DFT results

- ordered GeTe0.875Se0.125 in R3m, #160, substitutional vanadium on the germanium site, on the 3a site, fractional coordinates 0, 0, 0.5: r2SCAN+rVV10 with HSE06 band edges N_unpaired (q = 0) 3
- ordered Mg0.75Hg0.25Se in P-43m, #215, magnesium vacancy: r2SCAN+rVV10 with HSE06 band edges N_unpaired (q = +3) 1, N_unpaired (q = +2) 0.00, N_unpaired (q = 0) 0.00, N_unpaired (q = -1) 1, N_unpaired (q = -2) 0.00